Computed values

Calculations on Hg2OI (space group C2/c, No. 15) with r2SCAN+rVV10 yield a mean electron mass of 0.62 electron masses.
Calculations on calcium magnesium manganese oxide (CaMg14MnO16) (space group P4/mmm, No. 123) with r2SCAN+U yield a mean electron mass of 0.37 electron masses.
With r2SCAN+rVV10, we obtain for Cs3Pr2TbTe6 (space group C2/m) a mean electron mass of 0.47 electron masses.
Calculations on LiZrIrGe (space group F-43m) with MS2 yield a mean electron mass of 0.48 electron masses.